Rh2Hf (space group No. 65) was studied in phonons alone in r2SCAN, at 300 K, where its mean free path of electrons at 300 K in r2SCAN equals 8.6 nm.